Ag2SbF8 (C2/m, #12); r2SCAN+rVV10; energy above the ground-state hull: 43 meV atom⁻¹; cohesive energy of the solid: 3.43 eV per atom; electronic DOS g(EF): 0.11 per eV per atom; unenhanced Sommerfeld coefficient γ: 2.9 mJ/(mol K²); crystal density: 5.22 g cm⁻³; formation enthalpy with spin-orbit coupling: -1.955 eV per atom
YSc2AuC (P4/mmm, #123); r2SCAN meta-GGA; energy above the ground-state hull: 57 meV atom⁻¹; cohesive energy of the solid: 5.32 eV per atom; electronic DOS g(EF): 0.57 per eV per atom; unenhanced Sommerfeld coefficient γ: 6.70 mJ/(mol K²); crystal density: 6.61 g cm⁻³; formation enthalpy with spin-orbit coupling: -0.691 eV per atom
Ca6AuIn5 (Cmmm, #65); r2SCAN meta-GGA; energy above the ground-state hull: 24 meV atom⁻¹; cohesive energy of the solid: 2.93 eV per atom; electronic DOS g(EF): 0.48 per eV per atom; unenhanced Sommerfeld coefficient γ: 13.4 mJ/(mol K²); crystal density: 5.10 g cm⁻³; formation enthalpy with spin-orbit coupling: -0.609 eV per atom
Sc3ZrAs4 (Cmmm, #65); r2SCAN meta-GGA; energy above the ground-state hull: 1 meV atom⁻¹; cohesive energy of the solid: 5.19 eV per atom; electronic DOS g(EF): 0.23 per eV per atom; unenhanced Sommerfeld coefficient γ: 4.40 mJ/(mol K²); crystal density: 5.35 g cm⁻³
Cu2AsTe4 (P-42m, #111); r2SCAN+rVV10; energy above the ground-state hull: 81 meV atom⁻¹; cohesive energy of the solid: 3.01 eV per atom; electronic DOS g(EF): 0.57 per eV per atom; unenhanced Sommerfeld coefficient γ: 9.38 mJ/(mol K²); crystal density: 6.13 g cm⁻³; formation enthalpy with spin-orbit coupling: 0.033 eV per atom
Zr2VPtN (P4/mmm, #123); r2SCAN meta-GGA; energy above the ground-state hull: 40 meV atom⁻¹; cohesive energy of the solid: 6.54 eV per atom; electronic DOS g(EF): 0.16 per eV per atom; unenhanced Sommerfeld coefficient γ: 1.90 mJ/(mol K²); crystal density: 9.41 g cm⁻³; formation enthalpy with spin-orbit coupling: -1.235 eV per atom
Au4GaGe (P2/m, #10); r2SCAN meta-GGA; energy above the ground-state hull: 88 meV atom⁻¹; cohesive energy of the solid: 3.39 eV per atom; electronic DOS g(EF): 0.30 per eV per atom; unenhanced Sommerfeld coefficient γ: 4.20 mJ/(mol K²); crystal density: 14.27 g cm⁻³; formation enthalpy with spin-orbit coupling: 0.008 eV per atom
Hf3Te4 (C2/m, #12); r2SCAN+rVV10; energy above the ground-state hull: 21 meV atom⁻¹; cohesive energy of the solid: 5.16 eV per atom; electronic DOS g(EF): 0.41 per eV per atom; unenhanced Sommerfeld coefficient γ: 6.79 mJ/(mol K²); crystal density: 9.45 g cm⁻³; formation enthalpy with spin-orbit coupling: -0.860 eV per atom
La2LuSe3 (P-3m1); r2SCAN+rVV10; energy above the ground-state hull: 9 meV atom⁻¹; cohesive energy of the solid: 5.65 eV per atom; electronic DOS g(EF): 0.52 per eV per atom; unenhanced Sommerfeld coefficient γ: 7.38 mJ/(mol K²); crystal density: 7.37 g cm⁻³
Ce2InGe2 (P4/mbm, #127); r2SCAN meta-GGA; energy above the ground-state hull: 0.0 meV atom⁻¹; cohesive energy of the solid: 4.41 eV per atom; electronic DOS g(EF): 0.56 per eV per atom; unenhanced Sommerfeld coefficient γ: 6.60 mJ/(mol K²); crystal density: 7.15 g cm⁻³
ScPdCu (Cmcm, #63); r2SCAN meta-GGA; energy above the ground-state hull: 43 meV atom⁻¹; cohesive energy of the solid: 4.59 eV per atom; electronic DOS g(EF): 0.64 per eV per atom; unenhanced Sommerfeld coefficient γ: 4.53 mJ/(mol K²); crystal density: 7.30 g cm⁻³
Mg3RuPd2In3 (P-62m, #189); r2SCAN meta-GGA; energy above the ground-state hull: 64 meV atom⁻¹; cohesive energy of the solid: 3.36 eV per atom; electronic DOS g(EF): 0.35 per eV per atom; unenhanced Sommerfeld coefficient γ: 7.47 mJ/(mol K²); crystal density: 7.29 g cm⁻³
MgPd14Pt (P4/mmm); r2SCAN meta-GGA; energy above the ground-state hull: 9 meV atom⁻¹; cohesive energy of the solid: 4.19 eV per atom; electronic DOS g(EF): 1.22 per eV per atom; unenhanced Sommerfeld coefficient γ: 46.1 mJ/(mol K²); crystal density: 11.82 g cm⁻³; formation enthalpy with spin-orbit coupling: -0.138 eV per atom
Cu2Cr3NbS8 (C2, #5); r2SCAN meta-GGA; energy above the ground-state hull: 0.0 meV atom⁻¹; cohesive energy of the solid: 4.40 eV per atom; electronic DOS g(EF): 0.018 per eV per atom; unenhanced Sommerfeld coefficient γ: 0.6 mJ/(mol K²); crystal density: 4.27 g cm⁻³
BaCaMg (Imma); r2SCAN meta-GGA; energy above the ground-state hull: 52 meV atom⁻¹; cohesive energy of the solid: 1.96 eV per atom; electronic DOS g(EF): 1.03 per eV per atom; unenhanced Sommerfeld coefficient γ: 7.26 mJ/(mol K²); crystal density: 2.60 g cm⁻³
Zn2Ga2Al3 (P-1); r2SCAN meta-GGA; energy above the ground-state hull: 93 meV atom⁻¹; cohesive energy of the solid: 2.68 eV per atom; electronic DOS g(EF): 0.34 per eV per atom; unenhanced Sommerfeld coefficient γ: 5.60 mJ/(mol K²); crystal density: 4.89 g cm⁻³
Li6Ir2Ge (R-3m, #166); r2SCAN meta-GGA; energy above the ground-state hull: 67 meV atom⁻¹; cohesive energy of the solid: 3.36 eV per atom; electronic DOS g(EF): 0.37 per eV per atom; unenhanced Sommerfeld coefficient γ: 7.83 mJ/(mol K²); crystal density: 6.89 g cm⁻³; formation enthalpy with spin-orbit coupling: -0.285 eV per atom
Sr4Mg3In (P4/mmm, #123); r2SCAN meta-GGA; energy above the ground-state hull: 57 meV atom⁻¹; cohesive energy of the solid: 2.02 eV per atom; electronic DOS g(EF): 0.79 per eV per atom; unenhanced Sommerfeld coefficient γ: 14.88 mJ/(mol K²); crystal density: 3.11 g cm⁻³
CoIr2 (Cm, #8); r2SCAN meta-GGA; energy above the ground-state hull: 17 meV atom⁻¹; cohesive energy of the solid: 6.31 eV per atom; electronic DOS g(EF): 0.83 per eV per atom; unenhanced Sommerfeld coefficient γ: 5.88 mJ/(mol K²); crystal density: 18.37 g cm⁻³; formation enthalpy with spin-orbit coupling: 0.012 eV per atom
Ta13Nb3 (Amm2); r2SCAN meta-GGA; energy above the ground-state hull: 10 meV atom⁻¹; cohesive energy of the solid: 7.67 eV per atom; electronic DOS g(EF): 1.28 per eV per atom; unenhanced Sommerfeld coefficient γ: 48.3 mJ/(mol K²); crystal density: 15.15 g cm⁻³; formation enthalpy with spin-orbit coupling: -0.001 eV per atom
BaIrB (P4/nmm, #129); r2SCAN+rVV10; energy above the ground-state hull: 23 meV atom⁻¹; cohesive energy of the solid: 5.86 eV per atom; electronic DOS g(EF): 0.24 per eV per atom; unenhanced Sommerfeld coefficient γ: 1.71 mJ/(mol K²); crystal density: 7.60 g cm⁻³; formation enthalpy with spin-orbit coupling: -0.461 eV per atom
La4Zn3Bi8 (I-42m, #121); r2SCAN+rVV10; energy above the ground-state hull: 21 meV atom⁻¹; cohesive energy of the solid: 3.53 eV per atom; electronic DOS g(EF): 0.26 per eV per atom; unenhanced Sommerfeld coefficient γ: 9.3 mJ/(mol K²); crystal density: 9.23 g cm⁻³; formation enthalpy with spin-orbit coupling: -0.690 eV per atom
Ba4Y2Cu5PdO14 (Fmmm, #69); r2SCAN+U; energy above the ground-state hull: 27 meV atom⁻¹; electronic DOS g(EF): 0.18 per eV per atom; unenhanced Sommerfeld coefficient γ: 10.9 mJ/(mol K²); crystal density: 6.50 g cm⁻³
Pd12Pt3Au (P4/mmm, #123); r2SCAN meta-GGA; energy above the ground-state hull: 7 meV atom⁻¹; cohesive energy of the solid: 4.38 eV per atom; electronic DOS g(EF): 1.33 per eV per atom; unenhanced Sommerfeld coefficient γ: 50.2 mJ/(mol K²); crystal density: 14.1 g cm⁻³; formation enthalpy with spin-orbit coupling: -0.034 eV per atom